First-principles data

r²SCAN+rVV10 gives Al2Mg2Se5 in No. 164 (remark: the crystal is unstable) an energy to give off solid Se of 1.65 eV per Se atom.